Simulation summary

tetragonal magnesium cobalt hydride in No. 139 was studied in r²SCAN, where its unit cell volume (Z = 4) equals 252.8 Å³ and its volume per atom equals 7.900 Å³.

orthorhombic Co6 Sn5 Y3 in No. 71 was studied in GGA-PBE, where its unit cell volume equals 517.2 Å³ and its number of formula units Z equals 2.

Within SG4, monoclinic Ag4 Bi3 In1 Sb4 in No. 6 is found to have a unit cell volume (Z = 1) of 287.0 Å³ and a volume per atom of 23.92 Å³.

Within r²SCAN, monoclinic Al2 Co1 Sr1 in No. 11 is found to have a unit cell volume (Z = 2) of 166.2 Å³ and a volume per atom of 20.77 Å³.